{"formula": "L21 Pd₂TiIn", "xc": "AM05", "magnetic moment [μB/formula unit]": 0.00}
{"formula": "BaGeO₂(SO₄)", "sg": "#14", "xc": "DFT-r2SCAN", "net magnetic moment per f.u. [Bohr magnetons]": 0.00}
{"formula": "Zn₂(NO₃)Cl₃", "sg": "#5", "xc": "r2SCAN+rVV10", "net magnetic moment per f.u. [Bohr magnetons]": 0.00}
{"formula": "Y3Ni3Si", "sg": "C2/m", "xc": "DFT-r2SCAN", "magnetic moment [μB per formula unit]": 0.00}
{"formula": "ZrPtGe", "sg": "P-62m", "xc": "DFT-r2SCAN", "net moment per formula unit [μB]": 0.00}
{"formula": "wurtzite ZnS", "sg": "#186", "xc": "DFT-HSE06", "net moment [μB/formula unit]": 0.00}
{"formula": "Hg₂AuGaTe₄", "sg": "#121", "xc": "r2SCAN+rVV10", "total spin moment [μB per formula unit]": 0.00}
{"formula": "Na₄O(N₃)₂", "sg": "#64", "xc": "DFT-r2SCAN", "total spin moment [μB/formula unit]": 0.00}
{"formula": "CaGa₂Se₄", "sg": "#12", "xc": "r2SCAN+rVV10", "total spin moment [μB per formula unit]": 0.00}
{"formula": "Gd6GeTe3Se2", "sg": "C2/m", "xc": "DFT-PBEsol", "remark": "not the ground state", "net moment [μB/formula unit]": 41.37}
{"formula": "Cr2GaN", "sg": "R3m", "xc": "OFR2", "remark": "another spin order may be lower", "total spin moment per formula unit [μB]": 4.23}
{"formula": "Cs₃In₄Bi₄", "sg": "#139", "xc": "DFT-PBE", "magnetic moment [μB/formula unit]": 0.00}
{"formula": "La₃CoTiO₈", "sg": "#63", "xc": "DFT-r2SCAN", "remark": "another spin order may be lower", "net moment per formula unit [μB]": 4.00}
{"formula": "Li₂MnN₂", "sg": "#164", "xc": "LDA (VWN)", "remark": "other calculations of this phase find no net moment", "total magnetic moment [μB per formula unit]": 2.96}
{"formula": "LuAsOBr", "sg": "#164", "xc": "r2SCAN+rVV10", "magnetic moment [μB/formula unit]": 0.00}
{"formula": "Mn2OCl2", "sg": "I4/mmm", "xc": "r2SCAN+U", "magnetic moment per formula unit [μB]": 0.00}